First-principles data

Q: What does hybrid DFT (HSE06) give for the (Al_La–Zr_La) defect complex in hexagonal La₂O₃ (P3̄m1)?
A: The metastable (+1/0) charge transition level above the VBM is 4.77 eV, the metastable (+1/0) charge transition level below the CBM is 0.53 eV, the metastable (0/−1) charge transition level above the VBM is 4.56 eV and the metastable (0/−1) charge transition level below the CBM is 0.75 eV.

Q: What does hybrid DFT (HSE06) give for Ge on Si's site next to interstitial O in beta-Si3N4 (P63/m) (remark: the host may rearrange around Ge_Si–O_i(-2))?
A: The metastable (−1/−2) charge transition level above the VBM is 2.25 eV and the metastable (−1/−2) charge transition level below the CBM is 3.52 eV.

Q: What does hybrid DFT (HSE06) give for the (Al_Ga–Va_N) defect complex in wurtzite GaN?
A: The metastable (+3/+2) charge transition level above the VBM is 0.61 eV, the metastable (+3/+2) charge transition level below the CBM is 2.58 eV, the metastable (+2/+1) charge transition level above the VBM is 0.44 eV and the metastable (+2/+1) charge transition level below the CBM is 2.76 eV.

Q: What does hybrid DFT (HSE06) give for the (C_Al–C_O) defect complex in alpha-Al₂O₃ (remark: the host may rearrange around C_Al–C_O(+7); C_Al–C_O(+7) may not be converged; a level of C_Al–C_O may be missing)?
A: The metastable (+7/+6) charge transition level above the VBM is 3.07 eV and the metastable (+7/+6) charge transition level below the CBM is 5.04 eV.

Task: estimate the DFT (r2SCAN) result for the (Cl_Te–Va_Te) defect complex in zinc telluride (ZnTe) (F4̄3m) (remark: the host may rearrange around Cl_Te–v_Te(+1)).
Answer: metastable (+2/+1) charge transition level above the VBM -0.18 eV

Task: estimate the DFT (r2SCAN) result for the (F_O–Ga_Hf) defect complex in ordered Hf₀.₅Zr₀.₅O₂ (Pc) (ordered mixed crystal) (remark: the host may rearrange around F_O–Ga_Hf(-2)).
Answer: metastable (−1/−2) charge transition level above the VBM 3.99 eV

Task: estimate the DFT (r2SCAN) result for the (Va_Hf–Hᵢ) defect complex in HfO₄Si (I4₁/amd).
Answer: metastable (0/−1) charge transition level above the VBM 0.45 eV, metastable (−1/−2) charge transition level above the VBM 0.94 eV and metastable (−2/−3) charge transition level above the VBM 0.99 eV

Q: What does DFT (r2SCAN) give for Ca on Hf's site next to W on Hf's site in monoclinic HfO2 (P21/c) (remark: the host may rearrange around Ca_Hf–W_Hf(+2))?
A: The metastable (+2/+1) charge transition level above the VBM is -0.07 eV.

Q: What does DFT (r2SCAN) give for N_O in anatase (O₂Ti)?
A: The metastable (+6/+5) charge transition level above the VBM is 0.16 eV, the metastable (+5/+4) charge transition level above the VBM is 1.37 eV, the metastable (+4/+3) charge transition level above the VBM is 1.52 eV, the metastable (+3/+2) charge transition level above the VBM is 1.21 eV, the metastable (+2/+1) charge transition level above the VBM is 1.79 eV and the metastable (+1/0) charge transition level above the VBM is 0.98 eV.

Task: estimate the PBE0 result for Va_Si in zircon-type O₄SiZr (remark: the host may rearrange around v_Si(-1); v_Si can rearrange into a lower defect).
Answer: metastable (−1/−2) charge transition level above the VBM 3.66 eV

Task: estimate the hybrid DFT (HSE06) result for Hᵢ in baddeleyite (O₂Zr).
Answer: metastable (+1/0) charge transition level above the VBM 5.01 eV, metastable (+1/0) charge transition level below the CBM 0.20 eV, metastable (0/−1) charge transition level above the VBM 2.99 eV and metastable (0/−1) charge transition level below the CBM 2.22 eV